| crystal | space group | theory | remark | d32 coefficient for second-harmonic generation [pm/V] | d33 coefficient for second-harmonic generation [pm/V] | d31 coefficient for second-harmonic generation [pm/V] |
|---|---|---|---|---|---|---|
| Bi6Ca4O13 | Amm2 | DFT-r2SCAN | signs depend on the cell's orientation | 4.17 | 1.70 | -0.86 |